Calculations on stishovite (silica) with DFT (PBEsol) yield a unit cell volume of 47.20 Å³, a number of formula units Z of 2 and a volume per atom of 7.867 Å³. With DFT (PBEsol), we obtain for LaScNi₄ in F4̄3m a volume of the conventional unit cell of 348.2 Å³ and a number of formula units Z of 4. Calculations on Ag4InSn2Sb in Pmm2 with hybrid DFT (HSE06) (remark: doubtful: it relaxed to a cell whose proportions differ from the given one's by over 8%) yield a volume of the unit cell of 176.9 Å³ and a number of atoms in the cell of 8. With DFT (PBEsol), we obtain for Mg3Zn5O8 in Pm a unit cell volume of 190.0 Å³ and a number of formula units Z of 1. With hybrid DFT (HSE06), we obtain for Hf₅Nb₃In₄ in Cm a cell volume V (Z = 2) of 496.4 Å³. Calculations on TiNi₂Cu in I4̄m2 with DFT (LDA) yield a volume of the unit cell (Z = 2) of 90.09 Å³ and a volume per atom of 11.26 Å³. Calculations on Ti2MnS6 in C2/m with r2SCAN+rVV10 yield a unit cell volume of 342.1 Å³ and a number of formula units Z of 2. Calculations on Ga4B2As3Sb3 in P3m1 with DFT (LDA) yield a volume of the conventional unit cell (Z = 1) of 262.9 Å³. Calculations on HfTi₃O₈ in Immm with DFT (PBEsol) yield a cell volume of 260.3 Å³ and a number of formula units Z of 2. Calculations on RbCu₃S₂ in C2/m with DFT (r2SCAN) yield a cell volume V (Z = 4) of 446.6 Å³. Calculations on InGa3P3As in Cm with GFN1-xTB (tight binding) yield a unit cell volume of 373.3 Å³ and a number of formula units Z of 2. With MACE-MPA-0 (machine-learned potential), we obtain for Zr₂CSb in P6₃/mmc a cell volume of 142.5 Å³, a number of atoms in the cell of 8 and a volume per atom of 17.81 Å³. With DFT (PBE), we obtain for In₂AsSb in P3m1 a cell volume V of 130.8 Å³ and a number of formula units Z of 1. Calculations on WO3 in R3c with DFT (r2SCAN) yield a volume of the conventional unit cell (hexagonal axes) of 323.8 Å³ and a number of formula units Z of 6. Calculations on MgHgAs in P-1 with MACE-MPA-0 (machine-learned potential) yield a unit-cell volume (Z = 2) of 161.3 Å³. Calculations on 4H-Cu in P63/mmc with TM yield a unit cell volume (4 atoms) of 45.42 Å³ and a volume per atom of 11.35 Å³.